{"compound": "Mg₂Pd₄CdTl", "space_group": "Pbam", "method": "r2SCAN meta-GGA", "volume of the conventional unit cell [Å³]": 271.0, "number of formula units Z": 2}
{"compound": "Be2FeF6", "space_group": "C2/c", "method": "r2SCAN+U", "volume of the unit cell (Z = 4) [Å³]": 415.4}
{"compound": "CeWO₄", "space_group": "C2/c", "method": "DFT (PBEsol)", "conventional cell volume (Z = 4) [Å³]": 304.7}
{"compound": "NaTlS2", "space_group": "P-6m2", "method": "SCAN+rVV10", "unit cell volume [Å³]": 102.8, "number of atoms in the cell": 4}
{"compound": "FeS", "space_group": "P4/nmm", "method": "r2SCAN+D3(BJ)", "volume of the conventional unit cell (4 atoms) [Å³]": 62.94}
{"compound": "K₃Y₂LuTe₆", "space_group": "C2/m", "method": "DFT (PBEsol)", "unit cell volume [Å³]": 813.4, "number of formula units Z": 2, "volume per atom [Å³]": 33.89}
{"compound": "WGa₂", "space_group": "Cmcm", "method": "MS-B86bl", "cell volume V (Z = 4) [Å³]": 180.0}
{"compound": "RbAgNa₂SeS", "space_group": "Imm2", "method": "r2SCAN meta-GGA", "cell volume V [Å³]": 628.9, "number of atoms in the cell": 24}
{"compound": "Hf₄Zr₂CN₅", "space_group": "Cm", "method": "r2SCAN meta-GGA", "unit-cell volume (24 atoms) [Å³]": 284.5}
{"compound": "Cs₂Rb₂CdP₂", "space_group": "R3̄m", "method": "optB88-vdW", "unit cell volume (hexagonal axes, 21 atoms) [Å³]": 879.3}
{"compound": "rock-salt VC", "space_group": "Fm3̄m", "method": "DFT (PBE)", "volume of the conventional unit cell [Å³]": 71.73, "number of formula units Z": 4}
{"compound": "hcp Y", "method": "r2SCAN meta-GGA", "cell volume [Å³]": 66.89, "number of atoms in the cell": 2, "volume per atom [Å³]": 33.45}
{"compound": "SnGe₆Si", "space_group": "P3m1", "method": "PET-MAD-S 1.6 (machine-learned potential)", "unit cell volume [Å³]": 192.5, "number of formula units Z": 1}
{"compound": "Li2NaZnF6", "space_group": "Fm-3m", "method": "rMS-RPBEl", "unit cell volume [Å³]": 562.6, "number of atoms in the cell": 40}
{"compound": "NbV₂MoSe₆", "space_group": "R3", "method": "DFT (PBEsol)", "remark": "doubtful", "unit cell volume (hexagonal axes, 30 atoms) [Å³]": 568.9}
{"compound": "Sn₇Si", "space_group": "P3m1", "method": "DFT (PBEsol)", "unit cell volume [Å³]": 263.7, "number of formula units Z": 1}
{"compound": "WVS₃Se", "space_group": "P3m1", "method": "rVV10", "unit cell volume [Å³]": 113.4, "number of formula units Z": 1}
{"compound": "LaAl2", "space_group": "P6/mmm", "method": "r2SCAN meta-GGA", "conventional cell volume [Å³]": 77.19, "number of formula units Z": 1, "volume per atom [Å³]": 25.73}
{"compound": "CaAcPuO₆", "space_group": "P3̄1c", "method": "r2SCAN meta-GGA", "conventional cell volume (18 atoms) [Å³]": 294.7}
{"compound": "ScBi₂AlO₆", "space_group": "R3", "method": "DFT (PBEsol)", "conventional cell volume (hexagonal axes, 30 atoms) [Å³]": 367.2, "volume per atom [Å³]": 12.24}
{"compound": "RbMnCl3", "space_group": "P63/mmc", "method": "r2SCAN+U", "volume of the unit cell (10 atoms) [Å³]": 272.2}
{"compound": "Cd₃HgO₄", "space_group": "Pmmm", "method": "rev-vdW-DF2", "volume of the unit cell (8 atoms) [Å³]": 109.5, "volume per atom [Å³]": 13.69}
{"compound": "ZrTiAs₂Se₂", "space_group": "Imm2", "method": "r2SCAN meta-GGA", "cell volume [Å³]": 232.9, "number of formula units Z": 2, "volume per atom [Å³]": 19.41}
{"compound": "TiNb₂Mo₆", "space_group": "P1̄", "method": "DFT (PBEsol)", "unit-cell volume [Å³]": 141.6, "number of atoms in the cell": 9}
{"compound": "Cd₂HgZn₂Te₅", "space_group": "Cm", "method": "MACE-MPA-0 (machine-learned potential)", "unit cell volume [Å³]": 677.3, "number of atoms in the cell": 20}
{"compound": "FePd₆Bi", "space_group": "Fm3̄m", "method": "r2SCAN meta-GGA", "cell volume (Z = 4) [Å³]": 505.9}
{"compound": "CuAgNi₂Al₂", "space_group": "Amm2", "method": "MACE-MPA-0 (machine-learned potential)", "remark": "doubtful: it relaxed to a cell whose proportions differ from the given one's by over 8%", "conventional cell volume (Z = 2) [Å³]": 157.4}
{"compound": "Ag₃Cu₂Al₃", "space_group": "P3m1", "method": "DFT (PBEsol)", "unit cell volume (Z = 1) [Å³]": 120.5}
{"compound": "MgAg₂Zn", "space_group": "P4/mmm", "method": "r2SCAN meta-GGA", "volume of the conventional unit cell [Å³]": 66.50, "number of atoms in the cell": 4}
{"compound": "ZrCuSi₂", "space_group": "P4/nmm", "method": "DFT (PBE)", "volume of the unit cell (Z = 2) [Å³]": 125.0}
{"compound": "In₂AgSb", "space_group": "P4/mmm", "method": "PET-OMat-S (machine-learned potential)", "remark": "doubtful: it relaxed to a cell whose proportions differ from the given one's by over 8%", "unit cell volume (Z = 1) [Å³]": 99.89}
{"compound": "Hf₂IrAl₃", "space_group": "R3̄m", "method": "OFR2", "cell volume (hexagonal axes, 18 atoms) [Å³]": 294.6}